Calculated properties

Cu2Bi2Pb2O4TeSe [Pmma, no. 51]; r2SCAN+rVV10; unit cell volume (Z = 2): 449.0 Å³
V2Si2O7 [P-1, no. 2]; r²SCAN; unit cell volume: 118.5 Å³; number of formula units Z: 1; volume per atom: 10.77 Å³
Zr4FeCo [I422]; MS2; unit cell volume: 219.4 Å³; number of formula units Z: 2
AuRb3O2 [R-3c, no. 167]; GGA-PBE; volume of the unit cell (hexagonal axes): 947.1 Å³; number of formula units Z: 6